Simulation summary

| formula | functional | shortest film–substrate distance [Å] |
|---|---|---|
| tetragonal Cu$_{2}$HgGeS$_{4}$(001)/rhombohedral lanthanum aluminate (01$\bar{1}$2) | r²SCAN+rVV10 | 1.88 |
| tetragonal molybdenum disilicide (001)/tetragonal niobium arsenide (001) | r²SCAN+rVV10 | 2.40 |